Calculated properties

monoclinic Sc6C2Se3S [C2/m] by r2SCAN meta-GGA → cell volume V 413.3 Å³, number of formula units Z 2
monoclinic Al3Ga2Sb2As3 [Cm] by PET-OMAD-S (machine-learned potential) → unit cell volume 500.6 Å³, number of formula units Z 2
tetragonal CoAlGe (cobalt aluminum germanide) [I-4m2] by MACE-MPA-0 (machine-learned potential) → unit cell volume (Z = 2) 88.71 Å³
Co3Pt2Al [P4/mmm] by r2SCAN meta-GGA → conventional cell volume 78.00 Å³, number of atoms in the cell 6
SiGe5N8 [Pm] by PET-MAD-S 1.6 (machine-learned potential) → conventional cell volume 167.5 Å³, number of formula units Z 1
Si3Ge5 [P-43m] by PET-OMat-S (machine-learned potential) → unit cell volume 179.1 Å³, number of formula units Z 1
tetragonal Mg-Y-Ag compound MgY2Ag [P4/mmm] by DFT-LDA → volume of the conventional unit cell 93.91 Å³, number of formula units Z 1
monoclinic CsKCd2As2 (cesium potassium cadmium arsenide) [C2/m] by PET-MAD-S 1.6 (machine-learned potential) → unit cell volume 388.7 Å³, number of formula units Z 2
Ba2CaTi3O9 [P-3m1] by rigid-ion Morse (force field) → unit cell volume (15 atoms) 185.5 Å³
trigonal Ba-Sr-Au compound BaSrAu [P3m1] by r²SCAN+rVV10 → cell volume 134.8 Å³, number of atoms in the cell 3
tetragonal LiAlS2 (lithium aluminum sulfide) [P-4m2] by HSE06 hybrid DFT → cell volume 77.85 Å³, number of formula units Z 1, volume per atom 19.46 Å³
cubic Ba3SiS [Pm-3m] by SevenNet-0 (machine-learned potential) → unit cell volume (Z = 1) 203.5 Å³
tetragonal Cr-Ni-Rh compound CrNi2Rh [P4/mmm] by DFT (PBEsol) → volume of the conventional unit cell 46.02 Å³, number of atoms in the cell 4
CsScHf7O16 [P1] by r²SCAN0 → unit cell volume (25 atoms) 373.8 Å³, volume per atom 14.95 Å³
orthorhombic HfTiSe4 (hafnium titanium selenide) [Cmmm] by r2SCAN meta-GGA → unit cell volume 292.2 Å³, number of formula units Z 2
HfVMnC [I4mm] by r2SCAN meta-GGA → unit cell volume (8 atoms) 106.6 Å³
hexagonal GeSiC2 [P-6m2] by r²SCAN+D3(BJ) → unit-cell volume 59.99 Å³, number of formula units Z 1, volume per atom 15.00 Å³
cubic CaCu3Ga2Nb2O12 [Pn-3] by r²SCAN+U → unit cell volume (40 atoms) 415.6 Å³
orthorhombic Cu-Ni-Ag-In compound CuNiAgIn [Pmm2] by DFT (PBEsol) → volume of the unit cell 116.1 Å³, number of atoms in the cell 8
orthorhombic Ca-In compound Ca2In [Cmc21] by r2SCAN meta-GGA → volume of the conventional unit cell (12 atoms) 397.4 Å³
tetragonal LuCuP2 (lutetium copper phosphide) [P4/nmm] by SG4 → volume of the unit cell 123.6 Å³, number of formula units Z 2
wurtz-stannite AgCd2GaS4 by r2SCAN meta-GGA → volume of the conventional unit cell 375.5 Å³, number of formula units Z 2
α-WB [I41/amd] by HSEsol → unit cell volume 162.1 Å³, number of formula units Z 8
tetragonal Fe5B2As [I4/mcm] by r2SCAN meta-GGA → cell volume V (32 atoms) 330.2 Å³